Sc3SbSe2 (C2/c) was studied in DFT-r2SCAN, where its energy above hull (E_hull) equals 42 meV/atom, its cohesive energy Ec equals 4.85 eV per atom, its DOS at the Fermi level equals 0.52 per eV per atom, its bare electronic specific heat coefficient γ equals 7.32 mJ/(mol K²), its calculated density equals 5.20 g/cm3 and its formation energy per atom including spin-orbit coupling equals -1.565 eV per atom.
1T-vanadium(IV) selenide (VSe2) (under uniaxial strain of -2% in the [0001] direction) was studied in PBEsol+DMFT, where its Sommerfeld coefficient γ equals 12.441 mJ/(mol K²).
cubic HfMn4Zn (F-43m, No. 216) was studied in PBEsol+DMFT, where its Sommerfeld coefficient γ equals 28.998 mJ/(mol K²).
Within PBEsol+DMFT, monoclinic Ti3Co3NiPtAl2 (Cm, No. 8) (under uniaxial strain of -3.6% in the [010] direction) is found to have a Sommerfeld coefficient γ of 37.91 mJ/(mol K²).
Ti3NbCo8Al4 (Pm-3m) was studied in PBEsol+DMFT, where its Sommerfeld coefficient γ equals 88.00 mJ/(mol K²).
Within DFT-r2SCAN, lithium niobate-type zinc metagermanate (ZnGeO3) is found to have a vibrational contribution to the entropy at 50 K of 3.5 J/(mol K), a vibrational contribution to the entropy at 100 K of 17.5 J/(mol K), a vibrational contribution to the entropy at 200 K of 53.5 J/(mol K), a vibrational contribution to the entropy at 298 K of 86.5 J/(mol K), a vibrational contribution to the entropy at 600 K of 160.5 J/(mol K) and a vibrational contribution to the entropy at 1000 K of 221.0 J/(mol K).
Within DFT-r2SCAN, amorphous Co75Fe10B15 alloy (at.%) (remark: a learned potential made the glass) is found to have a S_vib at T = 300 K of 3.19 k_B per atom and a zero-point energy of 45.3 meV/atom.
Within DFT-r2SCAN, tetragonal W3Mo4Cr (P4/mmm, No. 123) is found to have an energy above hull (E_hull) of 74 meV/atom, a cohesive energy Ec of 6.17 eV per atom, a DOS at the Fermi level of 0.53 per eV per atom, a bare electronic specific heat coefficient γ of 9.92 mJ/(mol K²), a calculated density of 13.41 g/cm3 and a formation energy per atom including spin-orbit coupling of 0.076 eV per atom.
Within DFT-r2SCAN, cubic barium lead oxide (BaPbO3) (Pm-3m, No. 221) is found to have an energy above hull (E_hull) of 19 meV/atom, a cohesive energy Ec of 4.57 eV per atom, a DOS at the Fermi level of 0.10 per eV per atom, a bare electronic specific heat coefficient γ of 1.15 mJ/(mol K²), a calculated density of 8.24 g/cm3 and a formation energy per atom including spin-orbit coupling of -1.846 eV per atom. Measurements on BaPbO3 (Pm-3m) find a density of 8.3 g/cm³ (perovskite). Measurements on BaPbO3 (phase not stated) find a Sommerfeld coefficient of 0.6 mJ/(mol K²) (oxygen-deficient, n-type).
Within DFT-r2SCAN, orthorhombic Ba8Pd3Au2 (Cmmm, No. 65) is found to have an energy above hull (E_hull) of 34 meV/atom, a cohesive energy Ec of 3.25 eV per atom, a DOS at the Fermi level of 0.62 per eV per atom, a bare electronic specific heat coefficient γ of 19.1 mJ/(mol K²), a calculated density of 6.24 g/cm3 and a formation energy per atom including spin-orbit coupling of -0.519 eV per atom.
monoclinic Mg6IrZn5 (P2/m, No. 10) was studied in DFT-r2SCAN, where its energy above hull (E_hull) equals 73 meV/atom, its cohesive energy Ec equals 2.23 eV per atom, its DOS at the Fermi level equals 0.28 per eV per atom, its bare electronic specific heat coefficient γ equals 8.0 mJ/(mol K²), its calculated density equals 5.52 g/cm3 and its formation energy per atom including spin-orbit coupling equals -0.160 eV per atom.
Within r²SCAN+U, monoclinic Ba4Y2Cu6NiO15 (Cm, No. 8) is found to have an energy above hull (E_hull) of 19 meV/atom, a DOS at the Fermi level of 0.15 per eV per atom, a bare electronic specific heat coefficient γ of 9.8 mJ/(mol K²) and a calculated density of 6.22 g/cm3.
Within a learned potential, harmonic, at constant volume, without any electrons' part, on a structure that the potential relaxed and DFT didn't, hexagonal Hf2AlB6 (P6/mmm, No. 191) is found to have a harmonic phonon heat capacity at 298 K calculated with a machine-learned potential of 143.1 J/(mol K).
Within DFT-r2SCAN, PtRuAl2 (Fm-3m) is found to have a lowest zone-center optical phonon frequency (negative if imaginary) of 183.1 cm^-1, an isotropically averaged linear thermal expansion coefficient (TEC) at 300 K of 8.381 ppm/K, a mode-averaged Grüneisen parameter at T = 300 K of 2.041, a constant-pressure heat capacity at 300 K of 91.08 J/(mol K) and a S(298.15 K) of 105.80 J/(mol K).
tetragonal Y2PdCu3Al4 (P-4m2, No. 115) was studied in DFT-r2SCAN, where its energy above hull (E_hull) equals 47 meV/atom, its cohesive energy Ec equals 4.40 eV per atom, its DOS at the Fermi level equals 0.47 per eV per atom, its bare electronic specific heat coefficient γ equals 11.1 mJ/(mol K²) and its calculated density equals 5.57 g/cm3.
Within DFT-r2SCAN, cubic Gd3Os4Ge13 (Pm-3n, No. 223) is found to have an energy above hull (E_hull) of 44 meV/atom, a cohesive energy Ec of 5.06 eV per atom, a DOS at the Fermi level of 0.36 per eV per atom, a bare electronic specific heat coefficient γ of 16.8 mJ/(mol K²), a calculated density of 9.74 g/cm3 and a formation energy per atom including spin-orbit coupling of -0.309 eV per atom.